Calculated properties

We ran r²SCAN+rVV10 on C2HK5N4 (space group P4/ncc) and found that its H 1s PDOS per atom integrated over occupied states is 1.6 and its VBM-referenced center of mass of the occupied H 1s partial DOS is -0.62 eV.